First-principles data

compound	case	theory	unrelaxed formation energy [eV]
orpiment (As2S3)	neutral As monovacancy, lattice site 4e, (x, y, z) = (0.38, 0.18, 0.01), at the As-rich chemical potential	r2SCAN+rVV10	3.93